Calculations on SrCu2Sn2 (#139) with r2SCAN yield a n(Cu 3d) per atom summed over filled states of 9.8, a Cu 3d-band center vs. EF (occupied states) of -3.16 eV, a n(Sn 5s) per atom summed over filled states of 1.6, a Sn 5s-band center vs. EF (occupied states) of -7.53 eV, a n(Sn 5p) per atom summed over filled states of 3.4 and a Sn 5p-band center vs. EF (occupied states) of -2.61 eV.
Calculations on La21Mn8Si7C12 (#225) with r2SCAN yield a density of states at the Fermi level of 0.45 per eV per atom.
Calculations on Co(AsF3)2(AsF6)2 (#14) with r2SCAN+U+rVV10 and HSE06 yield an optical permittivity ε_opt of 2.13, an ε0 − ε∞ of 2.46, a refractive index n of 1.46, a birefringence Δn of 0.006, a R (below Eg) of 0.035 and an electronic polarizability αe of 20.1 Å³ per formula unit.
Calculations on GaInNAs (Pmn21) (-3% biaxial strain in the (001) plane, other dimensions held) with PET-OMat-S (machine-learned potential) yield a lowest zone-centre optic mode frequency (negative when imaginary) of 63.17 cm-1.
Calculations on holes in the valence band of Ba2PN3 (#2) with r2SCAN+SOC yield a thermoelectric power at 900 K and a carrier density of 1e+18 cm⁻³ of 788 μV/K, a thermoelectric power at 900 K and a carrier density of 1e+19 cm⁻³ of 590 μV/K, a thermoelectric power at 900 K and a carrier density of 1e+20 cm⁻³ of 391 μV/K and a thermoelectric power at 900 K and a carrier density of 1e+21 cm⁻³ of 192 μV/K.
With r2SCAN+U, we obtain for LiCa2Cu4FeO8 (#115) a calculated smallest valence-to-conduction band separation at the same k-point of 0.90 eV.
With r2SCAN, we obtain for K2Ca3Si3O10 (#2) a modulus of elasticity in shear of 43.7 GPa, a modulus of elasticity in tension of 106 GPa, a Poisson's ratio of 0.21, a density of 3.00 g/cc, a bulk modulus of elasticity of 49.5 GPa and an A^U of 1.5.
Calculations on Sc6Sn2Sb (#189) with r2SCAN yield a Curie temperature of 474 K, a molecular-field ordering temperature of 742 K, a ΘCW of 727 K and a magnon band width of 790 meV.
Calculations on Ti2Ta (#2) with r2SCAN yield a Js of 0.013 T and a spin polarisation at the Fermi level of 7 %.
Calculations on the La2S3 (100) surface (#62) (terminated by S over S and LaS, from the bulk band edges) with HSE06 yield a surface ionisation energy of 6.4 eV.
With WC, we obtain for Mg2PdAl (#123) (remark: doubtful: it includes the strain energy of another functional's geometry) a formation enthalpy of -0.4 eV/atom.
Calculations on a neutral O interstitial (O_i) in ScTeS (#63) (36 atoms/cell) with r2SCAN yield a largest displacement magnitude among host-lattice atoms of 0.480 Å.
With PET-OMat-S (machine-learned potential), we obtain for HfNiAg (#107) a volume of 16 A^3/atom.
Calculations on Ni(111) bonded to CaO(110) with r2SCAN+rVV10 with HSE06 band edges yield a Schottky barrier to the conduction band of 2.37 eV.
With r2SCAN, we obtain for ZrW4Mo5 (#123) an elastic modulus c11 of 476 GPa, an elastic modulus c12 of 155 GPa, an elastic modulus c13 of 153 GPa, an elastic modulus c33 of 429 GPa, an elastic modulus c44 of 103 GPa and an elastic modulus c66 of 106 GPa.
Calculations on MnRhPdZn (#216) with r2SCAN yield an unscreened intraband plasma energy of 4.06 eV, a solar energy absorption of an opaque layer of 42 %, a T_lum (film thickness 10 nm) of 21 % and a ⟨ε2^inter⟩ (800–2500 nm) of 36.
With PET-OMAD-S (machine-learned potential), we obtain for In3Ga5P2As6 (R3m) (+2.4% shear strain between [1-100] and [0001]) a lowest zone-centre optic mode frequency (negative when imaginary) of 23.94 cm-1.
Calculations on RhAg8 (#139) with r2SCAN yield a Rh 4d PDOS at EF (states/eV/Rh atom) of 1.02 and an Ag 4d PDOS at EF (states/eV/Ag atom) of 0.052.
With r2SCAN+SOC, we obtain for holes in the valence band of γ-GaSe (#160) a thermoelectric power at 300 K and a carrier density of 1e+18 cm⁻³ of 433 μV/K, a thermoelectric power at 300 K and a carrier density of 1e+19 cm⁻³ of 240 μV/K, a thermoelectric power at 300 K and a carrier density of 1e+20 cm⁻³ of 85 μV/K and a thermoelectric power at 300 K and a carrier density of 1e+21 cm⁻³ of 20 μV/K.
Calculations on Dy4Sb3 (I-43d) with r2SCAN+rVV10 yield an average QTAIM charge of Dy of 1.38 e and an average QTAIM charge of Sb of -1.84 e.
Calculations on CsCu2SnCl8 (#2) with r2SCAN+rVV10 shifted to the HSE06 gap yield a calculated absorption onset energy minus bandgap of 0.05 eV, a direct optical absorption onset E_onset at 10 μm⁻¹ of 0.96 eV, an absorption coefficient at 589 nm from direct transitions of 1.4 per μm and an ideal solar cell efficiency for a 0.5 μm thick absorber with direct absorption only of 17.1 %.
Calculations on SrGa2As2O7 (#155) with r2SCAN (remark: signs depend on the cell's orientation) yield a lattice contribution to the linear electro-optic coefficient r11 of -0.98 pm/V and a lattice contribution to the linear electro-optic coefficient r41 of 0.16 pm/V.
With r2SCAN, we obtain for SmIrSb (#62) a n(Sb 5p) per atom summed over filled states of 3.4 and a Sb 5p-band center vs. EF (occupied states) of -3.89 eV.
Calculations on Zr2NbMoC4 (#160) with r2SCAN yield a formation enthalpy of -0.6 eV/atom.
With PBEsol+D3, we obtain for Al2NP (#31) a lowest zone-centre optic mode frequency (negative when imaginary) of 79.30 cm-1.
With PBEsol, we obtain for InAlO3 (#160) (at 3 gigapascals) a lowest zone-centre optic mode frequency (negative when imaginary) of 182.5 cm-1, a κl,avg (300 K) of 31.83 W/m-K, a κph(300 K) perpendicular to the c axis of 34.19 W/m-K, a c-axis lattice thermal conductivity at 300 K of 27.12 W/m-K and an average lattice thermal conductivity of the isotopically pure crystal at 300 K of 31.89 W/m-K.
Calculations on N replacing S (NS) in Sb2Te2S (#166) with HSE06 yield a (0/−) CTL above the VBM of 0.00 eV and a (0/−) CTL below the CBM of 0.46 eV.
With r2SCAN+rVV10, we obtain for ordered Mg0.5Cd0.5Te (#156) a K0 of 40 GPa.
With r2SCAN+D4, we obtain for FeOCl-type ZrNI a modulus of elasticity in shear of 26 GPa and a modulus of elasticity in tension of 62 GPa.
With r2SCAN+SOC, we obtain for holes in the valence band of Ag2CdGeO4 (#82) (remark: The undoped crystal's own electrons and holes change the coefficient by 10 μV/K or more up to 10²⁰ per cm³ at 300 K, up to 10²⁰ at 600 K and up to 10²¹ at 900 K, and the second set's often at heavier doping and lower temperature too. Those values, of which some even have their sign reversed, hang on the overlap, and on giving electrons and holes the same relaxation time. r2SCAN can close a real gap. HSE06 gives these bands a gap of 0.83 eV) a thermoelectric power at 600 K and a carrier density of 1e+18 cm⁻³ of -40 μV/K, a thermoelectric power at 600 K and a carrier density of 1e+19 cm⁻³ of -35 μV/K, a thermoelectric power at 600 K and a carrier density of 1e+20 cm⁻³ of 20 μV/K and a thermoelectric power at 600 K and a carrier density of 1e+21 cm⁻³ of 85 μV/K.
With r2SCAN, we obtain for Sr4AlSn8 (#25) a formation enthalpy of -0.4 eV/atom.
With r2SCAN, we obtain for Y2Ni3GaSn4 (#115) an ωp of 3.99 eV, a √⟨v_F²⟩ of 5.76 ×10⁵ m/s, a bulk resistivity × electron mean free path of 18.7 ×10⁻¹⁶ Ω m², a lowest free-carrier plasma energy of 2.77 eV, a maximum plasma energy ħω_p of 4.47 eV and a resistivity–mean free path product along the best axis of 15.2 ×10⁻¹⁶ Ω m².